Task: estimate the r2SCAN+rVV10 result for NaMgSbSe3 (P21/m).
Answer: nearest neighbours (Mg–Se) 2.70 Å, nearest neighbours (Sb–Se) 2.79 Å and nearest neighbours (Na–Se) 2.88 Å

Task: estimate the r²SCAN result for Zr5W (#8).
Answer: nearest neighbours (Zr–W) 2.80 Å and nearest neighbours (Zr–Zr) 3.04 Å

Task: estimate the r²SCAN result for Ga3AlN4 (#8).
Answer: nearest neighbours (Al–N) 1.89 Å and nearest neighbours (Ga–N) 1.93 Å

Task: estimate the r²SCAN result for Y2Nb3Si4 (#14).
Answer: nearest neighbours (Si–Si) 2.47 Å, nearest neighbours (Nb–Si) 2.58 Å and nearest neighbours (Y–Si) 2.84 Å